According to BLYP, MgHfIrIn in F-43m has a unit cell volume (16 atoms) of 308.5 Å³ and a volume per atom of 19.28 Å³.